With r2SCAN, we obtain for ordered ZrIn0.5Al0.5(100) in I4/mmm (8.6 Å thick film) an E_surf of 1.45 J m-2.
With r²SCAN+U, we obtain for SnFeBa2O6 in Fm-3m a net magnetic moment μ of 0.40 μ_B/atom.
With r2SCAN, we obtain for europium orthotantalate in C2/c a mh* normal to the bc plane of 1.8 m₀, a hole effective mass along [001] of 3.7 m₀ and a hole eff. mass (b direction) of 8.5 m₀.
With PET-OMat-S (machine-learned potential), we obtain for Rb2PbSb2 in Ibam (on the lattice of Cs2PbSb2) a lowest zone-center optical phonon frequency (negative if imaginary) of 27.47 cm-1.
With r2SCAN, we obtain for HfMg2Sc in P4mm a R(450 nm) of 64 %, a R(550 nm) of 60 %, a R(633 nm) of 60 % and a R(650 nm) of 60 %.
Calculations on the (111) surface of vacancy-ordered double perovskite Cs2TeBr6 in Fm-3m (ending in CsBr3 over Te, from the bulk band edges) with r²SCAN+rVV10 yield an E_vac − E_VBM of 6.05 eV.
Calculations on GaLa2Ge3 in Pmm2 with r2SCAN yield a N_5d(EF) of La in states/(eV·La atom) of 0.50, a N_4f(EF) of La in states/(eV·La atom) of 0.16, a N_4s(EF) of Ga in states/(eV·Ga atom) of 0.076, a N_4p(EF) of Ga in states/(eV·Ga atom) of 0.23, a N_4s(EF) of Ge in states/(eV·Ge atom) of 0.12 and a N_4p(EF) of Ge in states/(eV·Ge atom) of 0.30.
With HSE06, we obtain for PtAgCsF6 in P312 a computed minimum direct energy gap of 4.109 eV.